DFT results

Calculations on Sr2TiPbO6 [#225] with DFT (r2SCAN) yield a unit cell volume (Z = 4) of 539.3 Å³.
With DFT (r2SCAN), we obtain for Fe13Si2 [#2] a unit cell volume (15 atoms) of 172.9 Å³.